Calculated properties

CaAgP (P-62m), holes / HSE06+SOC / S (300 K, doping 1e+18 cm⁻³) 262 uV/K / S (300 K, doping 1e+19 cm⁻³) 107 uV/K / S (300 K, doping 1e+20 cm⁻³) 34 uV/K
orthorhombic Ag2Au4Zn (#65) / r2SCAN meta-GGA / ε′(633 nm) -18 / imaginary part of the dielectric function at 633 nm 4.9